Computed values

## Pd₂BaSbAs (I4/mmm, tetragonal)
HSE06 results
calculated band gap: 0.0 eV

## arsenopyrite-type FeSbS
HSE06 results
calculated band gap: 1.4 eV